{"formula": "BaFe2As2", "sg": "I4/mmm", "xc": "DFT (r2SCAN)", "optical dielectric constant (real part, 633 nm)": 5.7, "ε2 at 633 nm": 16}
{"formula": "La4InGa3", "sg": "R-3m, no. 166", "xc": "DFT (r2SCAN)", "calculated Eg [eV]": 0.00}
{"formula": "CsNaTeBr4Cl2", "sg": "C2, no. 5", "xc": "DFT (r2SCAN)", "remark": "without LO-TO splitting", "maximum zone-center phonon frequency (no LO-TO splitting) [1/cm]": 250}
{"formula": "W2MoTe2Se2S2", "sg": "P3m1, no. 156", "xc": "hybrid DFT (HSE06)", "calculated Eg [eV]": 0.19}
{"formula": "In0.6875Ga0.3125As/In0.1875Al0.8125As0.4375Sb0.5625, strained to In0.75Al0.25As (001)", "xc": "HSE06 + spin-orbit coupling", "conduction band offset ΔEc (positive if lower in In0.6875Ga0.3125As) [eV]": 1.19, "valence band offset ΔEv (positive if lower in In0.1875Al0.8125As0.4375Sb0.5625) [eV]": -0.0799, "calculated band gap Eg of In0.6875Ga0.3125As [eV]": 0.405, "calculated band gap Eg of In0.1875Al0.8125As0.4375Sb0.5625 [eV]": 1.51}
{"formula": "BaCe2O4", "sg": "Pnma", "xc": "r²SCAN+U", "stiffness coefficient c44 [GPa]": 48.7, "stiffness coefficient c55 [GPa]": 41.9, "stiffness coefficient c66 [GPa]": 40.6}
{"formula": "Ge3S2BrCl", "sg": "Cm", "xc": "r²SCAN-L", "electron band mass [mₑ]": 0.29}
{"formula": "InSb-I", "case": "-1.2% uniaxial strain along [001]", "xc": "PET-OMat-S (machine-learned potential)", "mean κ_lat (T = 300 K) [W/(m·K)]": 11.24, "basal-plane (⊥ c) lattice thermal conductivity at T = 300 K [W/(m·K)]": 11.30, "c-axis κ_lat at 300 K [W/(m·K)]": 11.13, "average lattice thermal conductivity of the isotopically pure crystal at 300 K [W/(m·K)]": 11.30, "lab value": "unstrained InSb (F-43m): thermal conductivity = 0.166 W/(cm K), or 16.6 W/(m K) (298 K), thermal conductivity = 0.18 W/(cm K) (300 K), thermal conductivity = 16 W/(m K) (300 K, lattice part)"}
{"formula": "Au2SbAsTe2", "sg": "P21/c", "case": "temperature: 600, bands: hse06, carriers: electrons, doping: 19", "xc": "AMSET without the carriers' screening of phonons (r²SCAN's bands fitted to HSE06's, with spin-orbit coupling)", "fraction of electron scattering due to polar phonons in the pure crystal at 600 K [%]": 73, "intrinsic electron–polar-phonon scattering rate at 600 K [per ps]": 8.1, "σ (AMSET, ne = 10¹⁹ cm⁻³, T = 600 K) [S/cm]": 565, "AMSET thermopower at n = 10¹⁹ cm⁻³ and T = 600 K [μV K⁻¹]": -373}
{"formula": "Pt3Ge7Ru4O21", "sg": "Cmc21, no. 36", "case": "no spin", "xc": "DFT (r2SCAN)", "crystal density [g/cm^3]": 8.56, "atomization energy per atom [eV atom⁻¹]": 4.92, "N(EF) [per eV per atom]": 0.114}
{"formula": "LaCo2Si", "sg": "P63/mmc, no. 194", "xc": "DFT (r2SCAN)", "interband contribution to ε2 at 3 eV": 10, "interband contribution to ε2 at 5 eV": 6.3}
{"formula": "Ba2Cu2O5", "sg": "Pna21", "case": "holes", "xc": "r²SCAN + spin-orbit coupling", "remark": "The undoped crystal's own electrons and holes change the coefficient by 10 μV/K or more up to 10¹⁹ per cm³ at 900 K, and the second set's often at heavier doping and lower temperature too. Those values, of which some even have their sign reversed, hang on the gap, and on giving electrons and holes the same relaxation time. r2SCAN usually makes a gap too narrow; The holes are so heavy that they may hop rather than move in bands, which the calculation assumes", "(PF/τ)_max (300 K) [×10¹⁰ W/(m K² s)]": 6.2}
{"formula": "TaN (10-10) (P-62m)/δ-Ni2Si (100) stack", "xc": "r²SCAN+rVV10", "interfacial work of separation [J m⁻²]": 3.74, "closest atomic contact across the interface [Å]": 1.86, "Φ(TaN) − Φ(Ni2Si) [eV]": -0.726}
{"formula": "Bi6TaO12", "sg": "R-3, no. 148", "xc": "DFT (r2SCAN)", "interband contribution to ε2 at 0.5 eV": 4.5, "interband contribution to ε2 at 0.75 eV": 1.9, "interband contribution to ε2 at 1 eV": 1.6, "interband contribution to ε2 at 1.25 eV": 1.7, "interband contribution to ε2 at 1.5 eV": 1.3, "interband contribution to ε2 at 2 eV": 0.47}
{"formula": "Hg2MgSSe2", "sg": "P3m1, no. 156", "xc": "DFT (PBEsol)", "remark": "without LO-TO splitting", "maximum zone-center phonon frequency (no LO-TO splitting) [1/cm]": 347}
{"formula": "C10H21Br2N3", "sg": "P21, no. 4", "xc": "r²SCAN+rVV10", "average Bader volume of C [Å^3]": 9.5, "average Bader volume of H [Å^3]": 6.1, "average Bader volume of N [Å^3]": 11.0, "average Bader volume of Br [Å^3]": 44.0}
{"formula": "Sr2Cu(HSeO3)2(SeO3)2", "sg": "P-1", "xc": "r²SCAN+rVV10", "shear modulus μ [GPa]": 23, "Young's modulus [GPa]": 58}
{"formula": "ZrNH", "sg": "F-43m, no. 216", "xc": "DFT (r2SCAN)", "bulk modulus B [GPa]": 203}
{"formula": "Ba2PuTaO6", "sg": "C2/m", "xc": "hybrid DFT (HSE06)", "calculated Eg [eV]": 2.56}
{"formula": "La4Pd2Cu5", "sg": "P2/m", "xc": "DFT (r2SCAN)", "plasma energy ħω_p [eV]": 3.23, "Fermi velocity vF (rms) [×10⁵ m/s]": 3.79, "ρ0λ product [×10⁻¹⁶ Ω m²]": 19.1, "ωp,min [eV]": 2.89, "maximum Drude plasma frequency [eV]": 3.49, "resistivity × MFP along the best axis [×10⁻¹⁶ Ω m²]": 16.7}
{"formula": "MgHg2S3", "sg": "P-3m1", "xc": "LAK", "remark": "doubtful: it includes the strain energy of another functional's geometry", "ΔEf [eV atom⁻¹]": -0.39}
{"formula": "CsYVBr6", "sg": "P312", "xc": "r²SCAN+U+rVV10 shifted to the HSE06 gap", "n∞": 1.73, "ε∞": 3.01, "refractive index n (λ = 589 nm)": 1.77, "long-wavelength birefringence": 0.013, "optical birefringence at 589 nm": 0.017, "Abbe number (νd)": 31}
{"formula": "NaBeAs (0001)", "sg": "P63/mmc, no. 194", "case": "a half-occupied layer of Na termination above BeAs, from the bulk band edges", "xc": "hybrid DFT (HSE06)", "surface IP [eV]": 2.17}
{"formula": "fergusonite LaNbO4", "sg": "C2/c, no. 15", "case": "Cl replacing O, site 8f at 0.24 0.47 0.18", "xc": "r²SCAN with HSE06 band edges", "remark": "further charges may be stable", "zero-phonon line for hole capture in charge state 0 [eV]": 3.82, "Franck-Condon shift dFC for capture of a hole by a center of charge 0 [eV]": 0.95, "⟨ħω⟩ (h⁺ capture, initial q = 0) [meV]": 71, "lower-bound estimate of the Huang–Rhys parameter S for hole trapping in charge state 0": 13.3, "classical activation barrier to radiationless hole capture at a centre of charge 0 [eV]": 2.18, "Eem (radiative h⁺ capture, initial charge 0) [eV]": 2.87}